Task: estimate the r²SCAN shifted to the HSE06 gap result for PtS<sub>2</sub> (Pnma).
Answer: index of refraction along a at a wavelength of 589 nm 5.07, refractive index at 589 nm for light polarized along b 4.98 and index of refraction along c at a wavelength of 589 nm 4.65

Q: What does r2SCAN give for Sc<sub>2</sub>SiO<sub>5</sub> (I4<sub>1</sub>/amd)?
A: The mean onsite force constant of the scandium atoms is 262 N/m, the mean onsite force constant of the silicon atoms is 691 N/m and the mean onsite force constant of the oxygen atoms is 266 N/m.

Q: What does r2SCAN give for Cu<sub>2</sub>ScO<sub>4</sub> (C2/c) (at 300 K)?
A: The frequency at which the normalised accumulated lattice thermal conductivity for 100 nm crystallites reaches 50% is 112 1/cm and the frequency at which the normalised accumulated lattice thermal conductivity for 100 nm crystallites reaches 90% is 242 1/cm.

Q: What does PET-OMAD-S (machine-learned potential) give for Li<sub>3</sub>YSc<sub>2</sub>S<sub>3</sub>Te<sub>3</sub> (P31m) (-0.8% biaxial strain in the (10-10) plane)?
A: The strain energy E<sub>s</sub> is 0.881 meV per atom and the mean biaxial stress (tension positive) is -0.699 GPa.

Task: estimate the r2SCAN result for CoCu<sub>3</sub>Al<sub>4</sub> (P4/mmm).
Answer: crystallographic density D<sub>x</sub> 5.93 g/cm^3, E<sub>hull</sub> (compound itself excluded from the hull) 21 meV per atom, cohesive energy (E<sub>coh</sub>) 4.15 eV atom⁻¹ and total DOS at the Fermi energy 0.16 per eV per atom

Q: What does r²SCAN+SOC give for BaAg<sub>2</sub>ZnSn (Imm2)?
A: The mean atomic volume is 24.9 Å3/atom.

Task: estimate the r2SCAN result for MgCuAuGa (F-43m).
Answer: ε<sub>2</sub>^inter(3 eV) 11 and ε<sub>2</sub>^inter(5 eV) 4.3

Q: What does r²SCAN+rVV10 and r²SCAN give for CdMoTeO<sub>6</sub> (P-42<sub>1</sub>m) (remark: signs depend on the cell's orientation)?
A: The piezoelectric strain coefficient d<sub>14</sub> is -37.1 pC/N and the piezoelectric strain coefficient d<sub>36</sub> is -5.9 pC/N.

Task: estimate the r2SCAN result for Sc<sub>3</sub>IrGe<sub>3</sub> (Cmcm).
Answer: DOS at the Fermi level 0.66 per eV per atom

Task: estimate the r²SCAN with HSE06 band edges result for PtSi on Si(111), with segregated Li (remark: this method failed a lab check: a barrier's change on adding atoms).
Answer: E<sub>c</sub> − E<sub>F</sub> at the interface 0.655 eV and E<sub>F</sub> − E<sub>v</sub> at the interface 0.464 eV

Q: What does r2SCAN give for Hf<sub>3</sub>ZrN<sub>2</sub> (P-3m1)?
A: The ε<sub>1</sub> at 633 nm is 5.8 and the ε″(633 nm) is 15.

Q: What does r²SCAN+U give for Ni<sub>3</sub>NbO<sub>6</sub> (R-3)?
A: The calculated minimum vertical gap between the valence and conduction bands is 0.53 eV.